First-principles data

[DFT (PBEsol)] Sr2Cu2MgO2Se2 (I4/mmm): unit cell volume = 293.2 Å³, number of formula units Z = 2
[PET-OMAD-S (machine-learned potential)] Hf3ZrCN3 (Pmmm): conventional cell volume (Z = 1) = 93.44 Å³
[r2SCAN meta-GGA] Ru4RhAl5 (P4/mmm): unit cell volume (Z = 1) = 132.4 Å³, volume per atom = 13.24 Å³
[DFT-LDA] Zn2GeTe4 (I-42m): unit cell volume = 408.5 Å³, number of atoms in the cell = 14, volume per atom = 29.18 Å³
[r2SCAN meta-GGA] Rh2As (Fm-3m): volume of the unit cell = 184.8 Å³, number of atoms in the cell = 12, volume per atom = 15.40 Å³
[r2SCAN meta-GGA] Sc3V2Pt3 (P63/mcm): unit-cell volume (Z = 2) = 282.2 Å³
[DFT (PBE)] ZrWO5 (Pmm2): cell volume = 196.3 Å³, number of atoms in the cell = 14
[DFT (PBEsol)] Ti3Co4Ga (R-3m): unit cell volume (hexagonal axes, Z = 3) = 297.4 Å³
[PET-MAD-S 1.6 (machine-learned potential)] Cs4SnPBr3 (P-6m2): unit cell volume = 456.4 Å³, number of atoms in the cell = 9
[PET-MAD-S 1.6+D3(BJ) (machine-learned potential)] SrCa2F6 (Immm): unit cell volume = 256.3 Å³, number of formula units Z = 2, volume per atom = 14.24 Å³
[DFT (PBE)] ordered Nb0.8Ta0.2N (R-3m): volume of the unit cell (hexagonal axes) = 323.1 Å³, number of atoms in the cell = 30
[HSE06 hybrid DFT] Co4P4Te3Se (Pc): unit cell volume = 388.4 Å³, number of formula units Z = 2
[DFT (PBE)] Ba2PTaO6 (P4/mmm): cell volume = 140.3 Å³, number of atoms in the cell = 10, volume per atom = 14.03 Å³
[PET-MAD-S 1.6 (machine-learned potential)] SrPdSi3 (Fmm2): volume of the conventional unit cell (Z = 4) = 371.1 Å³, volume per atom = 18.56 Å³
[DFT (PBE)] HfWNbC3 (P3m1): volume of the unit cell (6 atoms) = 68.06 Å³, volume per atom = 11.34 Å³
[r2SCAN meta-GGA] CsCl (P63/mmc): cell volume (4 atoms) = 171.3 Å³
[r2SCAN meta-GGA] Al2In2BiAs2Sb (Pmm2): unit cell volume (8 atoms) = 235.2 Å³
[DFT (PBEsol)] TiRu5 (Amm2): unit cell volume = 163.6 Å³, number of atoms in the cell = 12
[r²SCAN+rVV10] K5MnZrNbO5F6 (P-421m): cell volume (38 atoms) = 574.2 Å³
[r2SCAN meta-GGA] ScNbN2 (Pnma): unit cell volume (Z = 4) = 181.6 Å³
[DFT (PBEsol)] TaRhPt (Imm2): unit-cell volume = 91.15 Å³, number of atoms in the cell = 6
[MACE-MPA-0 (machine-learned potential)] SnGe2SiO8 (Pm): unit cell volume = 119.7 Å³, number of atoms in the cell = 12, volume per atom = 9.975 Å³
[PET-OMat-S (machine-learned potential)] Cd4SbAsCl2 (I-4): unit cell volume = 525.7 Å³, number of formula units Z = 2, volume per atom = 32.85 Å³
[PET-OMat-S (machine-learned potential)] In3GaBr3 (Pm-3m): unit-cell volume (7 atoms) = 215.4 Å³, volume per atom = 30.78 Å³
[DFT (PBEsol)] FeSi-type RuSi (P213): conventional cell volume (8 atoms) = 103.1 Å³
[rSCAN] GaBP2 (R3m): unit-cell volume (hexagonal axes) = 192.2 Å³, number of formula units Z = 3
[DFT (PBEsol)] Ga4P3N (Pm-3m): unit cell volume (Z = 1) = 119.4 Å³
[DFT (PBEsol)] Ni2Au2In3Sn3 (P3m1): volume of the conventional unit cell (Z = 1) = 204.9 Å³
[PET-OMat-S+D3(BJ) (machine-learned potential)] RuAsTe (P21/c): cell volume V = 234.6 Å³, number of atoms in the cell = 12
[r2SCAN meta-GGA] Zr4PtSi4 (Amm2): unit cell volume (36 atoms) = 621.0 Å³
[rVV10] alpha-TiPt: unit cell volume (4 atoms) = 64.16 Å³
[DFT (PBEsol)] V7Ag (I4/mmm): unit cell volume = 214.2 Å³, number of formula units Z = 2, volume per atom = 13.39 Å³